First-principles data

HSE06 run on K2SnZn2Te4 (C2/m) finished: avg. NN distance at the K site (14 neighbors) = 3.986 Å